Simulation summary

When LiH2F3 (Pnma) is calculated with r2SCAN+rVV10, the principal EFG component Vzz at the Li site is -0.029 ×10²¹ V/m², the asymmetry parameter of the electric field gradient at Li is 0.83, the absolute value of eQV_zz/h at the lithium nucleus is 0.028 MHz and the highest nuclear quadrupole resonance frequency of lithium is 0.016 MHz. When Ga9Sc2Y (P4/mmm, tetragonal) is calculated with DFT (r2SCAN), the principal EFG component Vzz at the Y site is 1.94 ×10²¹ V/m², the asymmetry parameter of the electric field gradient at Y is 0.00, the principal EFG component Vzz at the Sc site is -0.48 ×10²¹ V/m², the asymmetry parameter of the electric field gradient at Sc is 0.00, the absolute value of eQV_zz/h at the scandium nucleus is 2.54 MHz and the highest nuclear quadrupole resonance frequency of scandium is 0.543 MHz. When As2TeY3 (P-3m1, trigonal) is calculated with r2SCAN+rVV10, the principal EFG component Vzz at the As site is 1.10 ×10²¹ V/m², the asymmetry parameter of the electric field gradient at As is 0.00, the absolute value of eQV_zz/h at the arsenic nucleus is 8.27 MHz, the highest nuclear quadrupole resonance frequency of arsenic is 4.13 MHz, the principal EFG component Vzz at the Te site is 3.16 ×10²¹ V/m² and the asymmetry parameter of the electric field gradient at Te is 0.00. When In6LaY2 (P6/mmm, hexagonal) is calculated with DFT (r2SCAN), the principal EFG component Vzz at the In site is 4.08 ×10²¹ V/m², the asymmetry parameter of the electric field gradient at In is 0.77, the absolute value of eQV_zz/h at the indium nucleus is 76.2 MHz and the highest nuclear quadrupole resonance frequency of indium is 12.1 MHz.